Computed values

According to r2SCAN+U, CsKNpF<sub>6</sub> (P-31c) has a field gradient Vzz (Cs) of 1.86 ×10²¹ V/m², a field gradient's asymmetry (Cs) of 0.00, a quadrupole coupling size (Cs) of 0.154 MHz, a highest NQR line (Cs) of 0.033 MHz, a field gradient Vzz (K) of 1.55 ×10²¹ V/m² and a field gradient's asymmetry (K) of 0.00.